r²SCAN with HSE06 band edges gives the point defect v_O in columbite-type magnesium niobate (on the 8d position, fractional coordinates 0.08, 0.12, 0.59) (remark: further charges may be stable) a number of unpaired electrons in the +2 charge state of 0.00, a number of unpaired electrons in the +1 charge state of 1 and a number of unpaired electrons in the 0 charge state of 2.

r²SCAN+rVV10 with HSE06 band edges predicts that the point defect Cd_Ag in AgCl2Cs (Cmcm, orthorhombic) has a number of unpaired electrons in the +1 charge state of 0.00, a number of unpaired electrons in the 0 charge state of 1 and a number of unpaired electrons in the -1 charge state of 0.00.

r²SCAN with HSE06 band edges predicts that the point defect C_N in wurtsalt N2ZnZr (P3m1, trigonal) (crystallographic site 1c: x/a = 2/3, y/b = 1/3, z/c = 0.19) (remark: further charges may be stable) has a number of unpaired electrons in the 0 charge state of 1 and a number of unpaired electrons in the -1 charge state of 0.00.

r²SCAN with HSE06 band edges predicts that the point defect v_Ba in BaO9Si4 (P321, trigonal) (remark: further charges may be stable) has a number of unpaired electrons in the +2 charge state of 0.00, a number of unpaired electrons in the -1 charge state of 1 and a number of unpaired electrons in the -2 charge state of 0.00.

r²SCAN+rVV10 with HSE06 band edges predicts that the point defect Si_V in vanadium pentoxide (V2O5) (C2/m, monoclinic) has a number of unpaired electrons in the +2 charge state of 1, a number of unpaired electrons in the +1 charge state of 0.00, a number of unpaired electrons in the 0 charge state of 1 and a number of unpaired electrons in the -1 charge state of 0.00.

r²SCAN with HSE06 band edges gives S on B's site in AgBS2 (R3c) a number of unpaired electrons in the +1 charge state of 0.00, a number of unpaired electrons in the 0 charge state of 1 and a number of unpaired electrons in the -1 charge state of 0.00.

r²SCAN+rVV10 with HSE06 band edges predicts that the point defect Sn_Bi in Bi4Cu3La3 (I-43d, cubic) has a number of unpaired electrons in the 0 charge state of 1 and a number of unpaired electrons in the -1 charge state of 0.00.

r²SCAN+rVV10 with HSE06 band edges predicts that interstitial H in VO(PO4) (P4/n) (remark: further charges may be stable) has a number of unpaired electrons in the +1 charge state of 0.00 and a number of unpaired electrons in the 0 charge state of 1.

r²SCAN with HSE06 band edges predicts that the point defect Al_Zn in barium zinc niobate (Ba3ZnNb2O9) (P-3m1, trigonal) (remark: further charges may be stable) has a number of unpaired electrons in the +1 charge state of 0.00 and a number of unpaired electrons in the 0 charge state of 1.

r²SCAN with HSE06 band edges predicts that F on O's site in TiO2-II (Pbcn) (remark: further charges may be stable) has a number of unpaired electrons in the +1 charge state of 0.00 and a number of unpaired electrons in the 0 charge state of 1.

r²SCAN with HSE06 band edges gives the point defect Li_i in monoclinic zirconia (P2_1/c, monoclinic) a number of unpaired electrons in the +1 charge state of 0.00 and a number of unpaired electrons in the 0 charge state of 1.

r²SCAN+rVV10 with HSE06 band edges predicts that the point defect Ba_i in rock salt barium telluride (remark: further charges may be stable) has a number of unpaired electrons in the +2 charge state of 0.00 and a number of unpaired electrons in the +1 charge state of 1.